First-principles data

BaMg2RhZn [P4/mmm, No. 123] by r²SCAN => reflectance (450 nm) 37 %, reflectance (550 nm) 42 %, reflectance (633 nm) 39 %, reflectance (650 nm) 38 %
LaPd4Sc [Cmcm, No. 63] by r²SCAN => reflectance (450 nm) 53 %, reflectance (550 nm) 52 %, reflectance (633 nm) 51 %, reflectance (650 nm) 50 %
BaPd2Sn2 [P2_1/m, No. 11] by r²SCAN => reflectance (450 nm) 39 %, reflectance (550 nm) 64 %, reflectance (633 nm) 68 %, reflectance (650 nm) 69 %
Co5W [P-62m, No. 189] by r²SCAN => reflectance (450 nm) 60 %, reflectance (550 nm) 61 %, reflectance (633 nm) 58 %, reflectance (650 nm) 58 %
La2AlSn8 [P4/mmm] by r²SCAN => reflectance (450 nm) 67 %, reflectance (550 nm) 72 %, reflectance (633 nm) 73 %, reflectance (650 nm) 74 %
AgGeY [P-62m, No. 189] by r²SCAN => reflectance (450 nm) 49 %, reflectance (550 nm) 47 %, reflectance (633 nm) 47 %, reflectance (650 nm) 48 %
Ga3Ir4TaY2 [P-4m2, No. 115] by r²SCAN => reflectance (450 nm) 50 %, reflectance (550 nm) 46 %, reflectance (633 nm) 49 %, reflectance (650 nm) 50 %
Ag2Ca8Ni [C2/m, No. 12] by r²SCAN => reflectance (450 nm) 62 %, reflectance (550 nm) 71 %, reflectance (633 nm) 71 %, reflectance (650 nm) 71 %
Fe6Ge6Ti [P6/mmm, No. 191] by r²SCAN => reflectance (450 nm) 48 %, reflectance (550 nm) 54 %, reflectance (633 nm) 55 %, reflectance (650 nm) 55 %
AuCu4Si [Imma, No. 74] by r²SCAN => reflectance (450 nm) 60 %, reflectance (550 nm) 68 %, reflectance (633 nm) 76 %, reflectance (650 nm) 77 %
Br2Ge3La3 [C2/m, No. 12] by r2SCAN+rVV10 => reflectance (450 nm) 39 %, reflectance (550 nm) 37 %, reflectance (633 nm) 35 %, reflectance (650 nm) 35 %
C14 Laves phase BaMg2 by r²SCAN => reflectance (450 nm) 57 %, reflectance (550 nm) 59 %, reflectance (633 nm) 67 %, reflectance (650 nm) 69 %
ScSiZr [P4/nmm, No. 129] by r²SCAN => reflectance (450 nm) 52 %, reflectance (550 nm) 54 %, reflectance (633 nm) 49 %, reflectance (650 nm) 49 %
BiIn2Mg8 [C2/m, No. 12] by r²SCAN => reflectance (450 nm) 81 %, reflectance (550 nm) 81 %, reflectance (633 nm) 80 %, reflectance (650 nm) 80 %
ordered Ta3Ga0.5Al0.5 [R-3, No. 148] by r²SCAN => reflectance (450 nm) 53 %, reflectance (550 nm) 58 %, reflectance (633 nm) 57 %, reflectance (650 nm) 57 %
HfZn4 [Imma, No. 74] by r²SCAN => reflectance (450 nm) 51 %, reflectance (550 nm) 57 %, reflectance (633 nm) 58 %, reflectance (650 nm) 59 %
Ag2GaLa [Amm2, No. 38] by r²SCAN => reflectance (450 nm) 53 %, reflectance (550 nm) 62 %, reflectance (633 nm) 60 %, reflectance (650 nm) 59 %
AlRu2Sc8 [Imm2, No. 44] by r²SCAN => reflectance (450 nm) 51 %, reflectance (550 nm) 52 %, reflectance (633 nm) 52 %, reflectance (650 nm) 52 %
Ir4Sc4Y3 [Immm, No. 71] by r²SCAN => reflectance (450 nm) 45 %, reflectance (550 nm) 45 %, reflectance (633 nm) 49 %, reflectance (650 nm) 51 %
Bi4Ti [Ibam, No. 72] by r2SCAN+rVV10 => reflectance (450 nm) 58 %, reflectance (550 nm) 62 %, reflectance (633 nm) 61 %, reflectance (650 nm) 61 %
CGaSc2V [P4/mmm, No. 123] by r²SCAN => reflectance (450 nm) 49 %, reflectance (550 nm) 50 %, reflectance (633 nm) 48 %, reflectance (650 nm) 48 %
InNiSc3 [P6_3/mmc, No. 194] by r²SCAN => reflectance (450 nm) 50 %, reflectance (550 nm) 54 %, reflectance (633 nm) 54 %, reflectance (650 nm) 54 %
SrNiSi [Pnma] by r²SCAN => reflectance (450 nm) 38 %, reflectance (550 nm) 44 %, reflectance (633 nm) 46 %, reflectance (650 nm) 46 %
Sr3CrN3 [P63/m] by r²SCAN => reflectance (450 nm) 24 %, reflectance (550 nm) 29 %, reflectance (633 nm) 24 %, reflectance (650 nm) 24 %